Simulation summary

1. Pd4AlSb (Pnma, orthorhombic): r²SCAN Pd-4d N(EF) per eV per Pd atom 0.12, Al-3p N(EF) per eV per Al atom 0.20, Sb-5s N(EF) per eV per Sb atom 0.065, Sb-5p N(EF) per eV per Sb atom 0.27